Computed values

δ′-dititanium nitride (space group I4$_1$/amd), silicon incorporated on the titanium sublattice (SiTi), x_Si = 2.78% / DFT-LDA / density of states within about 0.4 eV of the Fermi energy: 0.500 states/eV per atom
tin tetrahydride (space group C2/c), (20-1) face / r2SCAN+rVV10 / E$_{surf}$: 0.09 J/m²
Li2SnS3 (space group C2/c) / r2SCAN meta-GGA / mass fraction released as S in the first step: 7.0 %
amorphous Co50Ti50 / r2SCAN meta-GGA (remark: a learned potential made the glass) / specific heat capacity in the harmonic approximation at 100 K: 0.266 J/g·K / specific heat capacity in the harmonic approximation at 150 K: 0.353 J/g·K / specific heat capacity in the harmonic approximation at 200 K: 0.397 J/g·K / specific heat capacity in the harmonic approximation at 250 K: 0.420 J/g·K / specific heat capacity in the harmonic approximation at 300 K: 0.433 J/g·K / specific heat capacity in the harmonic approximation at 400 K: 0.448 J/g·K
U$_2$Re$_3$Si$_5$ (space group P4/mnc) / r2SCAN meta-GGA / modulus of elasticity in shear: 88 GPa / Young's modulus: 226 GPa
SnGeTe2 (space group Pm), Sn 3d core level, reference: white tin, in space group 141 / r2SCAN meta-GGA / binding energy relative to the valence band maximum: 485.76 eV / XPS chemical shift: 0.86 eV / initial-state core-level shift: 0.45 eV / final-state part of the XPS binding energy shift: 0.41 eV
Na$_5$NiO$_2$(CO$_3$) (space group Pmm2) / r2SCAN+U shifted to the HSE06 gap / threshold energy for direct absorption of 1 per micrometer: 3.52 eV / calculated absorption onset energy minus bandgap: 0.66 eV / threshold energy for direct absorption of 10 per micrometer: 3.80 eV / α$_{dir}$(589 nm): 0.00 per μm / ideal solar cell efficiency for a 0.5 μm thick absorber with direct absorption only: 2.0 %
Rh(111)/PbO(001) / r2SCAN+rVV10 (remark: this method failed a lab check: a work of adhesion's change between two substrates) / interfacial work of separation: 1.25 J/m² / W$_{adh}$ (upper limit 2 × metal surface energy): 1.25 J/m² / Young's contact angle: 122 deg
Rb$_2$CaH$_4$ (space group I4/mmm), holes / r2SCAN + SOC / Seebeck coefficient at 900 K and a carrier concentration of 1e+18 cm⁻³: 812 uV/K / Seebeck coefficient at 900 K and a carrier concentration of 1e+19 cm⁻³: 614 uV/K / Seebeck coefficient at 900 K and a carrier concentration of 1e+20 cm⁻³: 415 uV/K / Seebeck coefficient at 900 K and a carrier concentration of 1e+21 cm⁻³: 218 uV/K
Sc$_3$MgGa$_2$ (space group P4/mmm) / optB88-vdW / calculated band-gap energy: 0.00 eV
Hf3Pd4Ge2Si2 (space group Immm) / r2SCAN meta-GGA / mean Bader effective charge Q$_B$ of Hf: 1.67 e / mean Bader effective charge Q$_B$ of Pd: -0.87 e / mean Bader effective charge Q$_B$ of Ge: -0.96 e / mean Bader effective charge Q$_B$ of Si: 0.19 e
Ti$_3$NiBi (space group P2$_1$/m) / r2SCAN meta-GGA / Ti 3d projected DOS at the Fermi level (states/eV per Ti atom): 0.73 / Ni 3d projected DOS at the Fermi level (states/eV per Ni atom): 0.27 / Bi 6s projected DOS at the Fermi level (states/eV per Bi atom): 0.010 / Bi 6p projected DOS at the Fermi level (states/eV per Bi atom): 0.10